Formula	Symmetry	Method	Result
KGdPdO3	C2/m	r2SCAN	mean Gd spin magnetic moment including the spin polarization it induces 7 Bohr magnetons
La2Co2In	Immm	r2SCAN	mean Co spin magnetic moment including the spin polarization it induces 0.87 Bohr magnetons